| Formula | Symmetry | Theory | Remark | Result |
|---|---|---|---|---|
| TiV2Cl6 | C2/c, No. 15 | r2SCAN+rVV10 | - | volume of the unit cell 760.7 Å³; number of formula units Z 4 |
| TaCoIr2 | I-4m2, No. 119 | MACE-MPA-0 (machine-learned potential) | - | volume of the unit cell (8 atoms) 114.4 Å³; volume per atom 14.30 Å³ |
| Ni2CuSn | F-43m | MACE-MPA-0 (machine-learned potential) | - | volume of the unit cell 214.0 Å³; number of formula units Z 4 |
| LiFeSi2O6 | C2/c | rigid-ion Morse (force field) | not the ground state | volume of the unit cell (Z = 4) 409.1 Å³ |
| TiW3C2 | P63/mmc | PBEsol | - | volume of the unit cell (Z = 2) 150.7 Å³ |
| Be3Sc2S6 | P2/m, No. 10 | r2SCAN | - | volume of the unit cell 392.5 Å³; number of formula units Z 2 |
| CsSiN2H | C2/c, No. 15 | r2SCAN | - | volume of the unit cell 637.2 Å³; number of formula units Z 8; volume per atom 15.93 Å³ |
| In2YAlN4 | Fmm2, No. 42 | PBEsol | doubtful: it relaxed to a cell whose proportions differ from the given one's by over 8% | volume of the unit cell 464.5 Å³; number of formula units Z 4; volume per atom 14.52 Å³ |